DFT results

Calculations on C20H20N2O8Zn in #2 with r2SCAN+rVV10 yield a density-of-states mass md* for holes of 12 m₀, a 300 K effective density of valence-band states NV of 1e+21 cm⁻³ and an energy offset between the first and second valence bands of 0.82 eV.
With r2SCAN+rVV10, we obtain for RhI3 (rhodium iodide) in #12 a density-of-states mass md* for holes of 4.4 m₀, a 300 K effective density of valence-band states NV of 2.3e+20 cm⁻³ and an energy offset between the first and second valence bands of 0.00 eV.